First-principles data

* Y6Si2SeS3 [C2/m]: r2SCAN interband ε2 (0.5 eV) 9.1, interband ε2 (0.75 eV) 8.5, interband ε2 (1 eV) 5.8, interband ε2 (1.25 eV) 6.2, interband ε2 (1.5 eV) 8.1, interband ε2 (2 eV) 8.1
* Sc5TaC4 [C2/m], (001) surface, ending in half a plane of Sc over Sc and C: r2SCAN outer atoms move out from slab middle (Sc) -0.20 Å
* InGa4P2As3 [R3m, no. 160], external pressure of 1 GPa: PBEsol calculated smallest direct gap 0.620 eV
* MgHfRh2 [Fm-3m, no. 225]: r2SCAN shear modulus 79.9 GPa, Young's modulus 208 GPa, Poisson ratio 0.30, density 10.7 g/cm³, hydrostatic bulk modulus 172 GPa, universal anisotropy index 0.00
* SbSeI [P21/c]: rev-vdW-DF2 lattice constant a 4.144 Å, lattice constant b 10.51 Å, lattice constant c 8.727 Å
* Y10Sn3Te3 [P-62m, no. 189]: r2SCAN density 6.05 g/cm³, energy above competing phases 36 meV/atom, cohesive energy 4.60 eV/atom, states at Fermi level 0.54 per eV per atom
* AgInSe2 [R-3m, no. 166], substitutional Bi impurity at the Se site, dopant: Bi, 12.5%: WC density of states within about 0.4 eV of the Fermi level 0.337 states/eV per atom
* CeMgTl [P-62m, no. 189]: r2SCAN bulk modulus 51 GPa